[HSE] Sr2PtCmO6 (space group No. 14): calculated single-spin-channel band gap = 4.06 eV
[HSE] MnCu3NaSe4 (space group No. 215): calculated single-spin-channel band gap = 3.01 eV